DFT results

Within DFT (PBEsol), Ag2CdGeTe2Se2 (C2) (+0.75% biaxial strain in the (100) plane) is found to have a lowest ω_opt(Γ) (< 0 if imaginary) of 27.54 1/cm.

Ho5Ge3C(10-10) (#193) (outermost layer Ge, subsurface Ho) was studied in DFT (r2SCAN), where its tensile surface stress τ averaged over in-plane directions equals 0.3 N/m.

Holes in vacancy-ordered double perovskite Cs2TeI6 was studied in HSE06 + SOC, where its maximum power factor divided by relaxation time at 300 K equals 15 ×10¹⁰ W/(m K² s), its maximum power factor divided by relaxation time at 600 K equals 23 ×10¹⁰ W/(m K² s) and its maximum power factor divided by relaxation time at 900 K equals 26 ×10¹⁰ W/(m K² s).

BaLaTaO5 (#62) (spin-paired calculation) was studied in DFT (r2SCAN), where its crystal density equals 7.18 g/cm^3 and its cohesion energy equals 6.93 eV/atom.

pyrite-type RuTe2 (100) on a cubic Ge (100) substrate was studied in r²SCAN+rVV10, where its work of separation W_sep equals 1.44 J m⁻², its shortest film–substrate distance equals 2.57 Å and its potential step due to the interface dipole equals 0.00664 eV.

Within r²SCAN + SOC, hexagonal ZrPt3 (remark: The undoped crystal's own electrons and holes change the coefficient by 10 μV/K or more up to 10²⁰ per cm³ at 300 K, up to 10²¹ at 600 K and up to 10²¹ at 900 K, and the second set's often at heavier doping and lower temperature too. Those values, of which some even have their sign reversed, hang on the overlap, and on giving electrons and holes the same relaxation time. HSE06 gives these bands no gap) is found to have a thermopower S (undoped, a direction, 300 K) of 6 μV K⁻¹, a thermopower S (undoped, a direction, 600 K) of 16 μV K⁻¹, a thermopower S (undoped, a direction, 900 K) of 31 μV K⁻¹, an undoped c-axis Seebeck coefficient at 300 K of -15 μV K⁻¹, an undoped c-axis Seebeck coefficient at 600 K of -28 μV K⁻¹ and an undoped c-axis Seebeck coefficient at 900 K of -31 μV K⁻¹.

KNaAl2O(AsO4)2 (Pnma) was studied in DFT (r2SCAN), where its density of states effective mass for electrons equals 0.49 mₑ, its Nc at 300 K equals 8.6e+18 cm^-3, its energy difference between the first and second conduction bands equals 0.32 eV, its mh* equals 3.8 mₑ, its valence-band density-of-states effective mass equals 4.6 mₑ and its effective valence band density of states (300 K) equals 2.5e+20 cm^-3.

PbHg4Te3Se2 (#12) was studied in hybrid DFT (HSE06), where its calculated bandgap energy equals 0.0 eV.

MoZn7 (#225) was studied in DFT (r2SCAN) (remark: without LO-TO splitting), where its top zone-centre optical mode equals 244 1/cm.

Within r²SCAN+U, TaVMoO6 (#163) is found to have a DOS at EF with SOC of 0.03 per eV per atom.

Within DFT (r2SCAN), Pt4ZnAl3 (#139) is found to have a product of resistivity and electron mean free path along the least favourable axis of 16.3 ×10⁻¹⁶ Ω m².

Within DFT (r2SCAN), a random solid solution of W0.75Nb0.25 (#229) is found to have a mean atomic volume of 16 Å³ per atom.

LaYCN2O2 (P3m1) (at 20 GPa) was studied in hybrid DFT (HSE06), where its a equals 3.677 Å, its c-axis lattice parameter equals 7.982 Å, its crystal density equals 5.326 g/cm^3, its average nearest-neighbor distance equals 1.778 Å, its shortest center-to-vertex distance in the N coordination polyhedron equals 1.208 Å and its first-shell N bond distance (max.) equals 1.210 Å.

Mg2CoRuSb2 (Ibam) was studied in DFT (r2SCAN), where its elastic constant C44 equals 27.4 GPa, its elastic constant C55 equals 61.5 GPa and its elastic constant C66 equals 25.8 GPa.

Within DFT (r2SCAN), TiFeRh4Zn2 (#123) is found to have a CIE 1976 lightness of 80, an a* coordinate in CIELAB color space of 0.00, a color parameter b* of -3 and a C* value in CIELAB color space of 3.

LiCe2CuO2Te2 (#115) was studied in DFT (r2SCAN), where its mean atomic volume equals 20 Å³ per atom.

BaTeSe (#38) was studied in hybrid DFT (HSE06), where its calculated bandgap energy equals 0.0 eV.

BeGaAlGeN4(0 1 0) (#7) was studied in DFT (r2SCAN), where its surface energy per unit area equals 2.0 J m⁻².

Within DFT (r2SCAN), Mg8RuPt2 (#71) is found to have an elastic constant C44 of 47.1 GPa, an elastic constant C55 of 50.0 GPa and an elastic constant C66 of 40.7 GPa.

Mn2Sb2O7 (P3121) was studied in r²SCAN+U, where its average Bader volume of Mn equals 11.2 Å3, its average Bader volume of Sb equals 8.8 Å3 and its average Bader volume of O equals 13.1 Å3.

PaTa3O10 (#70) was studied in DFT (r2SCAN), where its shortest Ta–O distance equals 1.86 Å and its shortest Pa–O distance equals 1.92 Å.

Ag2GaBS4 (#82) was studied in DFT (r2SCAN), where its frequency-pressure slope of the highest phonon mode equals 10.0 cm-1/GPa, its Grüneisen parameter γi of the highest-wavenumber mode equals 1.34, its minimum phonon Gruneisen parameter with a low-frequency cutoff of 50 cm-1 equals 0.63 and its bulk modulus equals 81 GPa.

Within DFT (r2SCAN), Ni2AuGa2 (P4/mbm) is found to have a Ni 3d orbital occupancy per atom of 8.9, a band center ε_3d − EF of occupied Ni states of -1.87 eV, an Au 5d orbital occupancy per atom of 9.6, a band center ε_5d − EF of occupied Au states of -5.04 eV, a Ga 4s orbital occupancy per atom of 1.2 and a band center ε_4s − EF of occupied Ga states of -7.52 eV.

Within r²SCAN+rVV10, Ba2ZnBiP (#11) is found to have a shear modulus G of 17.8 GPa, an elastic modulus of 45.1 GPa, a ν of 0.27, a crystal density of 5.58 g/cm^3, a hydrostatic bulk modulus of 31.2 GPa and a universal anisotropy factor AU of 0.67.

Within DFT (r2SCAN), Ni5Cu6 (#12) (remark: the magnetic order is undecided) is found to have a total magnetic moment per atom of 0.2 μ_B/atom.

Within DFT (r2SCAN), Ba2RhTaO6 (#194) is found to have an average phonon frequency of the Ba atoms of 103 1/cm, an average phonon frequency of the Rh atoms of 257 1/cm, an average phonon frequency of the Ta atoms of 186 1/cm and an average phonon frequency of the O atoms of 421 1/cm.

Tl3UPu2Te6 (#12) was studied in r²SCAN+rVV10, where its average Bader volume of Tl equals 32.5 Å3, its average Bader volume of U equals 24.3 Å3, its average Bader volume of Pu equals 23.7 Å3 and its average Bader volume of Te equals 43.0 Å3.

Lu2S (#186) was studied in hybrid DFT (HSE06), where its lowest ω_opt(Γ) (< 0 if imaginary) equals 38.12 1/cm.

Within r²SCAN+rVV10, CdSb2F12 (#2) is found to have a distance to the convex hull of 0.0 meV per atom, a cohesion energy of 3.69 eV/atom, a crystal density of 4.70 g/cm^3 and a formation energy per atom including spin-orbit coupling of -2.512 eV/atom.

Zr3RhC (#63) was studied in DFT (r2SCAN), where its reflectivity at 450 nm equals 43 %, its reflectivity at 550 nm equals 54 %, its reflectivity at 633 nm equals 54 % and its reflectivity at 650 nm equals 54 %.

Within LAK, SrMgZnP2 (#156) is found to have an E_f of -1.0 eV/atom.

CaAuBiSe3(0 1 0) (#11) (8.1 Å thick film) was studied in PBEsol+D3 (remark: doubtful: it includes the strain energy of another functional's geometry), where its surface energy per unit area equals 0.9 J m⁻².